Simulation summary

compound; space group; case; functional; remark; result; measured
YRhAuIn; Pmmm; -; r²SCAN; -; E_f -0.64 eV per atom; -
TiO2-ZrO2 glass (molar ratio 88:12); -; -; r2SCAN+rVV10; a learned potential made the glass; density 4.10 g cm⁻³; -
Hf2PdCu3Al2; P-4m2; -; r²SCAN; -; mean imaginary part of the interband dielectric function from 800 to 2500 nm 26; -
SnGeSi4; P-3m1; -; HSE06; doubtful; calculated minimum direct energy gap 0.597 eV; -
TlBa2Nb3O10; P4/mmm; -; r²SCAN; -; me* in the ab plane 0.30 m_e; -
CaCdSn; P63mc; -; WC; -; lowest optical phonon frequency at Γ (imaginary shown as negative) 74.23 cm-1; -
PbTiO3; Cc; -; r2SCAN+SOC; -; "spin splitting of the valence band 16 meV; conduction-band spin splitting Δc 13 meV; spin-splitting parameter α of the conduction band 0.16 eV Å"; -
FrK2Ag3As2; R-3m; -; r2SCAN+rVV10 shifted to the HSE06 gap; -; "refractive index at 589 nm (E ⊥ c) 3.60; refractive index nc at 589 nm 3.34"; -
Ca3Ga3NbSi2O14; P321; -; r²SCAN; -; "energy above the hull (EAH) 10 meV per atom; cohesive energy 5.93 eV per atom; density 4.13 g cm⁻³"; density 4.15 g/cm³ (langasite type, single crystal, 298 K)
Ag4Zn; I4/mmm; -; r²SCAN; -; "real dielectric function ε1(633 nm) -21; absorptive part ε2 of the complex permittivity for 633 nm light 3.5"; -
Ga2Al5P7; R3m; substitutional Se on the P site (site 5 of 7), 1 out of 21; PET-OMat-S (machine-learned potential); -; substitution energy E_sub 0.11 eV; -
RhBi2; P-1; -; r2SCAN+SOC; The undoped crystal's own electrons and holes change the coefficient by 10 μV/K or more up to 10²¹ per cm³ at 300 K, up to 10²¹ at 600 K and up to 10²¹ at 900 K, and the second set's often at heavier doping and lower temperature too. Those values hang on the overlap, and on giving electrons and holes the same relaxation time. HSE06 gives these bands no gap; "undoped σ/τ along the least conducting axis at 300 K 25 ×10¹⁸ per Ω m s; undoped σ/τ along the least conducting axis at 600 K 30 ×10¹⁸ per Ω m s; undoped σ/τ along the least conducting axis at 900 K 37 ×10¹⁸ per Ω m s"; -
AcCuZnP2; P3m1; -; r²SCAN; -; "mean Bader atomic volume of actinium 24.1 Å^3; mean Bader atomic volume of copper 14.8 Å^3; mean Bader atomic volume of zinc 14.2 Å^3; mean Bader atomic volume of phosphorus 24.8 Å^3"; -
SrMg2N2; P-3m1; interstitial N; r2SCAN with HSE06 band edges; -; "E_ZPL (hole capture, initial charge -1) 1.82 eV; lattice relaxation energy for hole capture by the -1 charge state 0.74 eV; average vibrational quantum for hole capture by a center of charge -1 81 meV; lower limit of the Huang-Rhys parameter for hole capture at q = -1 9.1; classical barrier for nonradiative hole capture in charge state -1 0.40 eV; peak emission energy Eem for hole capture at charge -1 (if radiative) 1.09 eV"; -
Ni2CoO2(BO3); Pbam; -; r2SCAN+U; -; "average net Bader charge per Ni atom 1.35 e; average net Bader charge per Co atom 1.55 e; average net Bader charge per B atom 2.41 e; average net Bader charge per O atom -1.33 e"; -
AgTcH2F8; P-1; -; r2SCAN+rVV10; -; net magnetization 0.16 T; -
Sr2Ca3P4; P21/c; -; r2SCAN+SOC; The undoped crystal's own electrons and holes change the coefficient by 10 μV/K or more up to 10¹⁹ per cm³ at 900 K, and the second set's often at heavier doping and lower temperature too. Those values hang on the gap, and on giving electrons and holes the same relaxation time. r2SCAN usually makes a gap too narrow. HSE06 gives these bands a gap of 1.53 eV; "intrinsic electrical conductivity in the most conductive direction divided by the relaxation time at 600 K 0.00079 ×10¹⁸ per Ω m s; intrinsic electrical conductivity in the most conductive direction divided by the relaxation time at 900 K 0.046 ×10¹⁸ per Ω m s; σ/τ (no doping, second principal direction, T = 600 K) 0.00051 ×10¹⁸ per Ω m s; σ/τ (no doping, second principal direction, T = 900 K) 0.031 ×10¹⁸ per Ω m s; undoped σ/τ along the least conducting axis at 600 K 0.00024 ×10¹⁸ per Ω m s; undoped σ/τ along the least conducting axis at 900 K 0.012 ×10¹⁸ per Ω m s"; -
La3NiPt2Zn3; P-62m; -; r²SCAN; -; "asymmetry parameter of the electric field gradient at La 0.94; absolute value of eQV_zz/h at the lanthanum nucleus 23.7 MHz; position of the highest-frequency peak in the lanthanum NQR spectrum 4.60 MHz; electric field gradient (EFG) Vzz at zinc nuclei 3.26 ×10²¹ V/m²; asymmetry parameter of the electric field gradient at Zn 0.08"; -
Cd31SiSe24S8; Cm; -; HSEsol; -; density 5.43 g cm⁻³; -
InAl2As3; Cc; (010) surface, ending in InAlAs2 over As, from the bulk band edges; HSE06; -; surface electron affinity (EA) 3.58 eV; -
ZrPt5; Cmmm; -; r²SCAN; -; "partial DOS of Zr 4d states at EF per eV and Zr atom 0.26; partial DOS of Pt 5d states at EF per eV and Pt atom 0.63"; -
Mg2Hg2SSe3; R3m; -; HSE06; -; cell volume per atom 27.0 Å^3/atom; -
Ruddlesden-Popper Sr2HfO4; -; substitutional Cl on the O site, 4e site at (0, 0, 0.16), most favorable growth conditions for the defect; r2SCAN with HSE06 band edges; The perfect crystal gains by a distortion that a defect or a carrier set off in another calculation, so it is probably unstable at 0 K, and these numbers are for the undistorted form; "E_form at the VBM (q = +1) -2.93 eV; E_form at the VBM (q = 0) 2.34 eV"; -
Ti4CuN2; Cmcm; -; r²SCAN; -; bulk elastic modulus 205 GPa; -
o'-P2O5; -; substitutional C on the O site, 8d site (0.13, 0.0, 0.29); HSE06; -; "(-/2-) charge transition level above the VBM 5.21 eV; (-/2-) charge transition level below the CBM 2.22 eV"; -
C26H10N4S4; P-1; -; r2SCAN+rVV10; -; "average net Bader charge per C atom 0.10 e; average net Bader charge per H atom 0.11 e; average net Bader charge per N atom -1.25 e; average net Bader charge per S atom 0.29 e"; -
Li4PoO4; Cmcm; -; r2SCAN shifted to the HSE06 gap; -; "direct-transition absorption onset at α = 1 × 10⁴ cm⁻¹ 3.15 eV; calculated absorption onset relative to the band gap 0.07 eV; direct-transition absorption onset at α = 10 × 10⁴ cm⁻¹ 3.47 eV; α_dir(589 nm) 0.00 per μm; ideal solar conversion efficiency of a 0.5 micron thick PV cell without phonon-assisted absorption 3.0 %"; -
YTa2O5N; Pna21; -; HSE06, on the structure from HSEsol; -; ε∞ (HSE06) 4.99; -
CeNi2Sb2; P4/nmm; -; r²SCAN; -; highest spin moment in any atom-centred sphere 0.99 μB; -
AgZn2BO4; I-42m; holes; r2SCAN+SOC; The undoped crystal's own electrons and holes change the coefficient by 10 μV/K or more up to 10¹⁹ per cm³ at 900 K, and the second set's often at heavier doping and lower temperature too. Those values hang on the gap, and on giving electrons and holes the same relaxation time. r2SCAN usually makes a gap too narrow. HSE06 gives these bands a gap of 2.09 eV; "Seebeck coefficient (1e+18 cm⁻³ doping, 300 K) 685 μV/K; Seebeck coefficient (1e+19 cm⁻³ doping, 300 K) 488 μV/K; Seebeck coefficient (1e+20 cm⁻³ doping, 300 K) 295 μV/K; Seebeck coefficient (1e+21 cm⁻³ doping, 300 K) 129 μV/K"; -
TiMo4S8; F-43m; -; r²SCAN; -; net magnetic moment μ 0.00 μB per atom; -
ZnBeS2; R3m; -; r²SCAN; -; "piezoelectric stress coefficient e33 maximized over crystal orientation 0.11 C/m2; highest longitudinal piezoelectric charge constant d 1.0 pC/N; largest piezoelectric shear constant d 2.0 pC/N; hydrostatic charge coefficient dh (absolute value) 0.1 pC/N; highest longitudinal piezoelectric coefficient g 14.0 mV m/N; square of the maximum thickness-mode electromechanical coupling factor 0.1 %"; -